Simulation summary

Q: What does r²SCAN give for orthorhombic LaIr2Ga3 [#63]?
A: The D(EF) with spin-orbit interaction is 0.43 per eV per atom.

Task: estimate the r²SCAN+rVV10 result for triclinic KCuI2Br6 [#2].
Answer: D(EF) with spin-orbit interaction 0.17 per eV per atom

Q: What does r²SCAN give for orthorhombic Ti3Bi [#63]?
A: The D(EF) with spin-orbit interaction is 0.69 per eV per atom.

Q: What does r²SCAN give for orthorhombic Sc5Te2 [#63]?
A: The D(EF) with spin-orbit interaction is 0.78 per eV per atom.

Task: estimate the r²SCAN result for tetragonal HfZnGe [#129].
Answer: D(EF) with spin-orbit interaction 0.36 per eV per atom

Q: What does r²SCAN give for tetragonal Sr2Pt3AuSn4 [#115]?
A: The D(EF) with spin-orbit interaction is 0.40 per eV per atom.

Task: estimate the r²SCAN result for rhombohedral Tl2MgRh3F12 [#166].
Answer: D(EF) with spin-orbit interaction 0.23 per eV per atom

Task: estimate the r²SCAN result for orthorhombic Ca2Ir2GaAl [#72].
Answer: D(EF) with spin-orbit interaction 0.42 per eV per atom

Task: estimate the r²SCAN result for tetragonal Zn2Ga2Bi [#139].
Answer: D(EF) with spin-orbit interaction 0.29 per eV per atom

Q: What does r²SCAN give for Ca2ZnSn [Fm-3m]?
A: The D(EF) with spin-orbit interaction is 0.17 per eV per atom.

Task: estimate the r²SCAN result for orthorhombic CoPt2 [#63].
Answer: D(EF) with spin-orbit interaction 0.94 per eV per atom and cohesive energy with SOC 5.00 eV/atom

Task: estimate the r²SCAN result for Hf4C2BiAs [P-6m2].
Answer: D(EF) with spin-orbit interaction 0.41 per eV per atom

Q: What does r²SCAN+rVV10 give for orthorhombic Tl2Cu2GeTe4 [#42]?
A: The D(EF) with spin-orbit interaction is 0.02 per eV per atom.

Task: estimate the r²SCAN result for tetragonal Sc2RhAu [#123].
Answer: D(EF) with spin-orbit interaction 0.59 per eV per atom

Task: estimate the r²SCAN result for Sr4PtN [C2/c].
Answer: D(EF) with spin-orbit interaction 0.47 per eV per atom

Q: What does r²SCAN give for Ca2NiIrN2 [Pmmm]?
A: The D(EF) with spin-orbit interaction is 0.39 per eV per atom and the cohesive energy with SOC is 4.86 eV/atom.